First-principles data

Calculations on Al4 As3 P1 (No. 221) with PBEsol yield a unit cell volume of 140.6 Å³ and a number of atoms in the cell of 8.
With PBEsol, we obtain for LaZrCo₂Pb₂ intermetallic (No. 164) a unit cell volume (Z = 1) of 127.3 Å³.